Computed values

Task: estimate the SevenNet-0 (machine-learned potential) result for YScCu2O2Se2 [P4mm].
Answer: cell volume 126.2 Å³ and number of formula units Z 1

Q: What does optB88-vdW give for CuSrBaGe [R3m]?
A: The cell volume (hexagonal axes, 12 atoms) is 415.4 Å³.

Q: What does r2SCAN+D3(BJ) give for AlYSe₃ [R3m]?
A: The cell volume (hexagonal axes) is 368.6 Å³, the number of atoms in the cell is 15 and the volume per atom is 24.57 Å³.

Task: estimate the DFT (r2SCAN) result for lithium orthotantalate (Li₃TaO₄) [Pmn2₁].
Answer: cell volume 178.1 Å³ and number of atoms in the cell 16

Q: What does SevenNet-l3i5+D3(BJ) (machine-learned potential) give for Al₆GaInP₈ [Cm]?
A: The cell volume is 666.2 Å³ and the number of formula units Z is 2.

Task: estimate the r2SCAN+rVV10 result for ordered Cd₀.₂₅Mg₀.₇₅S₀.₂₅Te₀.₇₅ [R3m].
Answer: cell volume (hexagonal axes, 24 atoms) 736.7 Å³

Task: estimate the DFT (r2SCAN) result for HgCd4 [I4/mmm].
Answer: cell volume 225.0 Å³, number of atoms in the cell 10 and volume per atom 22.50 Å³

Q: What does DFT (r2SCAN) give for Au₆MnHf [C2/m]?
A: The cell volume is 280.3 Å³ and the number of formula units Z is 2.

Q: What does DFT (r2SCAN) give for Hg₂Y [I4/mmm]?
A: The cell volume (6 atoms) is 144.8 Å³.

Task: estimate the r2SCAN+rVV10 result for GdKTeSe [R3m].
Answer: cell volume (hexagonal axes, 12 atoms) 386.0 Å³ and volume per atom 32.17 Å³

Q: What does r2SCAN+rVV10 give for Ca2MgN [R-3m]?
A: The cell volume (hexagonal axes, Z = 3) is 284.8 Å³.

Q: What does r2SCAN+D3(BJ)-ATM give for C₁₇H₁₅AsO₄ [P1]?
A: The cell volume is 353.4 Å³ and the number of formula units Z is 1.

Q: What does PBE+U give for Fe₃Cr₂O₈ [Cmce]?
A: The cell volume is 594.4 Å³ and the number of atoms in the cell is 52.

Q: What does HSEsol give for calcium indate (CaIn₂O₄) [Fd-3m]?
A: The cell volume is 777.3 Å³ and the number of formula units Z is 8.

Task: estimate the r2SCAN+U result for CoCrO₅As [C2/c].
Answer: cell volume 370.9 Å³, number of atoms in the cell 32 and volume per atom 11.59 Å³

Q: What does DFT (r2SCAN) give for NbHfSb [Pnma]?
A: The cell volume (12 atoms) is 246.7 Å³.